We ran DFT-r2SCAN on SrPd12P6 [No. 166] and found that its E_above_hull is 73 meV/atom, its cohesive energy of the solid is 4.30 eV/atom, its DOS at EF is 0.58 per eV per atom, its band-structure Sommerfeld coefficient γ_band is 25.8 mJ/(mol K²) and its ρ is 8.31 g/cm^3.

When Y4SiPSe2 [No. 10] is calculated with DFT-r2SCAN, the E_above_hull is 0.0 meV/atom, the cohesive energy of the solid is 5.50 eV/atom, the DOS at EF is 0.22 per eV per atom, the band-structure Sommerfeld coefficient γ_band is 4.24 mJ/(mol K²) and the ρ is 4.92 g/cm^3.

When Rh6PtSn [No. 12] is calculated with DFT-r2SCAN, the E_above_hull is 40 meV/atom, the cohesive energy of the solid is 5.33 eV/atom, the DOS at EF is 1.39 per eV per atom, the band-structure Sommerfeld coefficient γ_band is 26.16 mJ/(mol K²), the ρ is 13.24 g/cm^3 and the formation enthalpy with spin-orbit coupling is -0.129 eV/atom.

When LaZrTi [No. 129] is calculated with DFT-r2SCAN, the E_above_hull is 115 meV/atom, the cohesive energy of the solid is 4.65 eV/atom, the DOS at EF is 1.10 per eV per atom, the band-structure Sommerfeld coefficient γ_band is 7.77 mJ/(mol K²) and the ρ is 6.14 g/cm^3.

We ran DFT-r2SCAN on Mn2Co4Zn2C [No. 139] and found that its E_above_hull is 100 meV/atom, its cohesive energy of the solid is 4.01 eV/atom, its DOS at EF is 0.51 per eV per atom, its band-structure Sommerfeld coefficient γ_band is 10.89 mJ/(mol K²) and its ρ is 8.05 g/cm^3.

When DyCuOSe [No. 129] is calculated with DFT-r2SCAN, the S_vib(50 K) is 18.8 J/(mol K), the S_vib(100 K) is 51.6 J/(mol K), the S_vib(200 K) is 100.8 J/(mol K), the S_vib(298 K) is 134.8 J/(mol K), the S_vib(600 K) is 200.4 J/(mol K) and the S_vib(1000 K) is 250.4 J/(mol K).

When Ca2Pt4CuP3 [No. 115] is calculated with DFT-r2SCAN, the E_above_hull is 119 meV/atom, the cohesive energy of the solid is 4.95 eV/atom, the DOS at EF is 0.41 per eV per atom, the band-structure Sommerfeld coefficient γ_band is 9.6 mJ/(mol K²), the ρ is 9.88 g/cm^3 and the formation enthalpy with spin-orbit coupling is -0.838 eV/atom.

We ran DFT-r2SCAN on LaRuH5 [No. 11] and found that its E_above_hull is 0.0 meV/atom, its cohesive energy of the solid is 3.63 eV/atom, its DOS at EF is 0.17 per eV per atom, its band-structure Sommerfeld coefficient γ_band is 2.87 mJ/(mol K²) and its ρ is 6.14 g/cm^3.

When Zr3O2 [No. 36] is calculated with PET-MAD, harmonic, at constant volume, on a structure that the potential relaxed and DFT didn't, the harmonic heat capacity at 298 K by a learned potential is 106.5 J/(mol K).

We ran DFT-r2SCAN on IrCu5Ga2 [No. 55] and found that its E_above_hull is 43 meV/atom, its cohesive energy of the solid is 4.18 eV/atom, its DOS at EF is 0.31 per eV per atom, its band-structure Sommerfeld coefficient γ_band is 5.92 mJ/(mol K²), its ρ is 10.76 g/cm^3 and its formation enthalpy with spin-orbit coupling is -0.145 eV/atom.

When PtAg [No. 187] is calculated with DFT-r2SCAN, the E_above_hull is 11 meV/atom, the cohesive energy of the solid is 4.35 eV/atom, the DOS at EF is 0.39 per eV per atom, the band-structure Sommerfeld coefficient γ_band is 1.84 mJ/(mol K²), the ρ is 15.66 g/cm^3 and the formation enthalpy with spin-orbit coupling is -0.056 eV/atom.

When the (100) surface of Hf2ZrNbN4 [I-4m2] (4.5 Å film) is calculated with PBEsol+DMFT, the coefficient of the T-linear term in the electronic heat capacity is 11.648 mJ/(mol K²).

When PdSnGe [No. 31] is calculated with PET-MAD, harmonic, at constant volume, on a structure that the potential relaxed and DFT didn't, the harmonic heat capacity at 298 K by a learned potential is 72.3 J/(mol K).

We ran DFT-r2SCAN on Ba3Pt4Zn2In2 [No. 164] and found that its E_above_hull is 74 meV/atom, its cohesive energy of the solid is 4.04 eV/atom, its DOS at EF is 0.35 per eV per atom, its band-structure Sommerfeld coefficient γ_band is 9.1 mJ/(mol K²), its ρ is 8.85 g/cm^3 and its formation enthalpy with spin-orbit coupling is -0.672 eV/atom.

We ran r2SCAN+rVV10 on Zr(NH3)F4 [P-1] and found that its constant-volume heat capacity at 50 K is 19.8 J/(mol K), its constant-volume heat capacity at 100 K is 58.5 J/(mol K), its constant-volume heat capacity at 200 K is 113.4 J/(mol K), its constant-volume heat capacity at 298 K is 140.4 J/(mol K), its constant-volume heat capacity at 600 K is 173.7 J/(mol K) and its constant-volume heat capacity at 1000 K is 191.7 J/(mol K).

We ran DFT-r2SCAN on SmRuGe [No. 62] and found that its E_above_hull is 57 meV/atom, its DOS at EF is 0.66 per eV per atom, its band-structure Sommerfeld coefficient γ_band is 4.68 mJ/(mol K²) and its ρ is 9.32 g/cm^3.

When La5Mg2Al [No. 139] is calculated with DFT-r2SCAN, the E_above_hull is 97 meV/atom, the cohesive energy of the solid is 3.43 eV/atom, the DOS at EF is 1.12 per eV per atom, the band-structure Sommerfeld coefficient γ_band is 21.12 mJ/(mol K²) and the ρ is 5.06 g/cm^3.

We ran DFT-r2SCAN on Zr4Ru3Zn [No. 47] and found that its E_above_hull is 24 meV/atom, its cohesive energy of the solid is 5.99 eV/atom, its DOS at EF is 0.29 per eV per atom, its band-structure Sommerfeld coefficient γ_band is 5.44 mJ/(mol K²) and its ρ is 8.66 g/cm^3.

When Pd4Al3In5 [No. 215] is calculated with PET-OMAD-S (machine-learned potential), the mean linear expansion coefficient α at 300 K is 12.69 ×10⁻⁶ K⁻¹, the Grüneisen γ(300 K) is 1.776, the heat capacity at 300 K under constant pressure is 291.8 J/(mol K) and the S(298.15 K) is 449.3 J/(mol K).

We ran DFT-r2SCAN on Y3Ag4Ge2Si2 [No. 71] and found that its E_above_hull is 23 meV/atom, its cohesive energy of the solid is 4.28 eV/atom, its DOS at EF is 0.20 per eV per atom, its band-structure Sommerfeld coefficient γ_band is 5.2 mJ/(mol K²) and its ρ is 6.93 g/cm^3.

We ran PBEsol+DMFT on a (010) slab of Fe2AgS3 [No. 14] (9.2 Å film) and found that its coefficient of the T-linear term in the electronic heat capacity is 30.864 mJ/(mol K²).

We ran r2SCAN, harmonic on Sc6SbO12 [No. 148] and found that its r²SCAN-calculated S_vib at 298 K is 346 J/(mol K), its ω_max(Γ) (r2SCAN, no LO-TO splitting) is 730 1/cm, its wavenumber of the largest imaginary mode at the r²SCAN level (written as negative, 0 if absent) is 0 1/cm, its lowest zone-centre optical mode frequency calculated with r2SCAN (negative if imaginary) is 126 1/cm, its ⟨ωph⟩ (r2SCAN) is 352 1/cm and its r2SCAN ZPE is 65.5 meV/atom.

We ran PBEsol+DMFT on TiFeIrGa [No. 216] and found that its coefficient of the T-linear term in the electronic heat capacity is 1.100 mJ/(mol K²).

We ran DFT-r2SCAN on LaCo2P2 [P4/nmm] and found that its E_above_hull is 72 meV/atom, its cohesive energy of the solid is 4.97 eV/atom, its DOS at EF is 0.49 per eV per atom, its band-structure Sommerfeld coefficient γ_band is 5.80 mJ/(mol K²) and its ρ is 7.03 g/cm^3. Experimentally, LaCo2P2 (I4/mmm) has a Sommerfeld coefficient of 19 mJ/(mol K²) (single crystal, C/T vs T^2 plot).